Calculated properties

We ran r²SCAN on Y4In3Al (P4/mmm) and found that its closest Y–Al contact distance is 3.15 Å and its closest Y–In contact distance is 3.24 Å. We ran r²SCAN on CoSnS (P21/c, monoclinic) (at 300 K) and found that its percentage ratio of third-order to harmonic forces under classical thermal sampling is 15, its % of heat-carrying phonon scattering from 4ph processes is 2 and its percent of lattice heat conduction due to interband phonon tunneling is 1. When Mn3Fe(PO4)4 (Cm) is calculated with r2SCAN+U, the average net Bader charge per Mn atom is 1.94 e, the average net Bader charge per Fe atom is 2.03 e, the average net Bader charge per P atom is 3.88 e and the average net Bader charge per O atom is -1.46 e. We ran r²SCAN on SrYIrO6 (P-31c, trigonal) and found that its magnetisation μ0M is 0.17 T and its spin polarization at the Fermi level is 100 %. When CaCuF4 (I4/mcm, tetragonal) is calculated with Boltzmann equation in the hybrid HSE06 (remark: without scattering by spins), the ratio of κL along the most conductive direction to that along the least conductive at room temperature (Boltzmann transport, HSE06) is 1.13, the HSE06-BTE phonon thermal conductivity at room temperature, minimised over all directions is 3.99 W/mK and the HSE06 lattice thermal conductivity κ_lat at room temperature, averaged over x, y and z is 4.16 W/mK. We ran r²SCAN on FeB-type YNi and found that its modulus of elasticity in shear is 24 GPa and its modulus of elasticity in tension is 65 GPa. When FeMo3O6 (R3, rhombohedral) (start: HSE06) is calculated with spin-polarised G0W0@HSE06 (with r2SCAN+U's spin-orbit coupling added), the G0W0(HSE06) quasiparticle gap including SOC is 1.71 eV, the splitting between majority- and minority-spin CBMs (HSE06-based G0W0, SOC included) is 0.00 eV and the offset of the lowest unoccupied d level above the conduction band edge from HSE06-based G₀W₀ including spin-orbit coupling is 0.00 eV. We ran r2SCAN, quasi-harmonic to first order on MgPt5P (P4/mmm, tetragonal) and found that its αV/3 at room temperature (r2SCAN) is 9.7 ppm/°C, its mean αL (r²SCAN, 300–1000 K) is 10.1 ppm/°C, its Grüneisen γ (300 K, r²SCAN) is 2.40 and its (∂P/∂T)_V at room temperature (r2SCAN) is 6.19 MPa/K. When Cs2RbTlCl4 (I4/mmm) is calculated with r2SCAN0, the calculated bandgap energy is 5.95 eV. We ran r2SCAN+U on Sr3Fe2O5(101) (Immm, orthorhombic) (outermost layer half a layer of O, subsurface FeO, O and Sr, from the bulk band edges) and found that its E_vac − E_CBM is 2.75 eV. We ran r2SCAN+SOC on negative charge carriers (e⁻) in BeGeAsP (I212121, orthorhombic) (remark: The undoped crystal's own electrons and holes change the coefficient by 10 μV/K or more up to 10¹⁸ per cm³ at 900 K, and the second set's often at heavier doping and lower temperature too. Those values hang on the gap, and on giving electrons and holes the same relaxation time. r2SCAN usually makes a gap too narrow. HSE06 gives these bands a gap of 1.32 eV) and found that its 300 K Seebeck coefficient when doped to 1e+18 carriers per cubic centimeter is -424 μV/K, its 300 K Seebeck coefficient when doped to 1e+19 carriers per cubic centimeter is -236 μV/K, its 300 K Seebeck coefficient when doped to 1e+20 carriers per cubic centimeter is -94 μV/K and its 300 K Seebeck coefficient when doped to 1e+21 carriers per cubic centimeter is -36 μV/K. We ran r²SCAN on barium zirconium selenide (BaZrSe3) (Pnma, orthorhombic) and found that its formation enthalpy is -1.93 eV atom⁻¹. We ran r²SCAN on wurtzite magnesium selenide (P63mc, hexagonal) (+1% biaxial strain in the (0001) plane) and found that its strain component in the direction normal to (0001) is -0.917 %. We ran HSE06+SOC on holes in Ag2HgSnTeS3 (Cm, monoclinic) and found that its peak relaxation-time-normalized power factor at room temperature is 15 ×10¹⁰ W/(m K² s), its peak relaxation-time-normalized power factor at 600 K is 32 ×10¹⁰ W/(m K² s) and its peak relaxation-time-normalized power factor at 900 K is 45 ×10¹⁰ W/(m K² s). When cubic potassium cadmium trifluoride is calculated with MS-B86bl, the median optical excitation energy is 13.03 eV. We ran HSE06 on GdPuMn2As2O2 (P4mm, tetragonal) and found that its calculated bandgap energy is 1.25 eV.